Calculations on rhombohedral La2PdAl6Si4 (space group R-3m, no. 166) with DFT (r2SCAN) yield a mean interband ε2 from 800 to 2500 nm of 19. With DFT (r2SCAN), we obtain for rhombohedral ScHfAs2 (space group R-3m, no. 166) a unscreened plasma energy of free electrons of 5.11 eV, a least unscreened plasma energy over polarisations of 4.88 eV, a lowest plasmon of 18.70 eV, a sunlight absorbed by an opaque piece of 53 %, a daylight through a 10 nm film of 40 % and a width of hyperbolic range of 0.00 eV.